[r2SCAN] GaPd2Pt (P4/mmm, No. 123): cell volume V = 59.14 Å³, number of formula units Z = 1
[r2SCAN] W4V2Ta3 (P-3m1, No. 164): volume of the unit cell = 143.5 Å³, number of formula units Z = 1, volume per atom = 15.94 Å³
[PBE] Sn6Fe6Sc (P6/mmm, No. 191): unit-cell volume = 221.9 Å³, number of atoms in the cell = 13
[r2SCAN] GaRuSc2 (P4/mmm, No. 123): unit cell volume = 70.12 Å³, number of atoms in the cell = 4
[vdW-DF-cx] TlF (P4/nmm): unit cell volume = 86.07 Å³, number of atoms in the cell = 4
[PET-OMAD-S (machine-learned potential)] InSbTe4 (C2/m): unit cell volume (12 atoms) = 359.2 Å³
[LAK] YHfIrZn (F-43m): unit cell volume = 318.0 Å³, number of formula units Z = 4, volume per atom = 19.88 Å³
[r2SCAN+rVV10] CuBi2S4 (Pnma, No. 62): unit-cell volume = 698.3 Å³, number of formula units Z = 4, volume per atom = 24.94 Å³
[r2SCAN+rVV10] In2BaP2 (P2/m, No. 10): volume of the conventional unit cell = 549.8 Å³, number of formula units Z = 4
[r2SCAN+D4] PtTe5 (P-3m1, No. 164): volume of the unit cell (12 atoms) = 347.6 Å³
[PBE] GaAgCa2 (Fm-3m, No. 225): unit cell volume (16 atoms) = 404.5 Å³
[r2SCAN] PtHo2 (I4/mcm, No. 140): unit cell volume = 297.0 Å³, number of formula units Z = 4